Calculated properties

ordered CuS₀.₅Te₀.₅ [No. 115]
functional: DFT (PBEsol)
bulk modulus K: 82 GPa